{"formula": "monoclinic I8 In2 Ra1", "sg": "C2/m, no. 12", "xc": "r²SCAN+rVV10", "radium electric field gradient (V_zz) [×10²¹ V/m²]": -14.6, "Ra-site field-gradient asymmetry parameter": 0.56, "indium electric field gradient (V_zz) [×10²¹ V/m²]": -4.96, "In-site field-gradient asymmetry parameter": 0.48, "In NQCC (absolute value) [MHz]": 92.5, "In NQR frequency ν_NQR (highest line) [MHz]": 15.1}
{"formula": "tetragonal K2 O4 Rb1 Tc1", "sg": "I-42m, no. 121", "xc": "r2SCAN meta-GGA", "oxygen electric field gradient (V_zz) [×10²¹ V/m²]": 6.51, "O-site field-gradient asymmetry parameter": 0.47, "O NQCC (absolute value) [MHz]": 4.03, "O NQR frequency ν_NQR (highest line) [MHz]": 1.16}
{"formula": "orthorhombic As1 Cu1 Pt1 S2", "sg": "Cmc21, no. 36", "xc": "r2SCAN meta-GGA", "copper electric field gradient (V_zz) [×10²¹ V/m²]": 2.20, "Cu-site field-gradient asymmetry parameter": 0.75, "Cu NQCC (absolute value) [MHz]": 11.7, "Cu NQR frequency ν_NQR (highest line) [MHz]": 6.38, "arsenic electric field gradient (V_zz) [×10²¹ V/m²]": 16.5, "As-site field-gradient asymmetry parameter": 0.02}
{"formula": "triclinic O5 P1 Pb1 Sb1", "sg": "P-1, no. 2", "xc": "r2SCAN meta-GGA", "phosphorus electric field gradient (V_zz) [×10²¹ V/m²]": -0.59, "P-site field-gradient asymmetry parameter": 0.87}
{"formula": "La2AgGa", "sg": "P4/mmm", "xc": "r2SCAN meta-GGA", "lanthanum electric field gradient (V_zz) [×10²¹ V/m²]": -3.89, "La-site field-gradient asymmetry parameter": 0.00, "La NQCC (absolute value) [MHz]": 19.4, "La NQR frequency ν_NQR (highest line) [MHz]": 4.15, "silver electric field gradient (V_zz) [×10²¹ V/m²]": 1.06, "Ag-site field-gradient asymmetry parameter": 0.00}
{"formula": "NaY3F10", "sg": "Fm-3m", "xc": "r2SCAN meta-GGA", "sodium electric field gradient (V_zz) [×10²¹ V/m²]": 0.00, "yttrium electric field gradient (V_zz) [×10²¹ V/m²]": 5.17, "Y-site field-gradient asymmetry parameter": 0.00}
{"formula": "tetragonal Co3 Hf2 Mg1", "sg": "P4/mmm, no. 123", "xc": "r2SCAN meta-GGA", "magnesium electric field gradient (V_zz) [×10²¹ V/m²]": -0.39, "Mg-site field-gradient asymmetry parameter": 0.00, "Mg NQCC (absolute value) [MHz]": 1.88, "Mg NQR frequency ν_NQR (highest line) [MHz]": 0.563, "hafnium electric field gradient (V_zz) [×10²¹ V/m²]": 5.08, "Hf-site field-gradient asymmetry parameter": 0.00}
{"formula": "tetragonal B1 C1 Ni1 Y1", "sg": "P4/nmm, no. 129", "xc": "r2SCAN meta-GGA", "yttrium electric field gradient (V_zz) [×10²¹ V/m²]": 4.27, "Y-site field-gradient asymmetry parameter": 0.00, "nickel electric field gradient (V_zz) [×10²¹ V/m²]": 3.23, "Ni-site field-gradient asymmetry parameter": 0.00, "Ni NQCC (absolute value) [MHz]": 12.7, "Ni NQR frequency ν_NQR (highest line) [MHz]": 6.33}